Simulation summary

r2SCAN+rVV10 run on GaAl2Sb3 (Cc) finished: elastic modulus c11 = 107 GPa, elastic modulus c12 = 35.4 GPa, elastic modulus c13 = 29.0 GPa, elastic modulus c22 = 107 GPa, elastic modulus c23 = 29.1 GPa, elastic modulus c33 = 113 GPa
HSE run on trigonal Cs6OSe2 (P-3m1), at 0.5 GPa finished: unit-cell parameter a = 8.004 Å, c lattice constant = 6.178 Å, density = 4.706 g/cm3, avg. NN distance rNN = 3.013 Å, smallest first-neighbour distance of cesium = 2.827 Å, longest Cs–neighbour distance in the first coordination sphere = 2.827 Å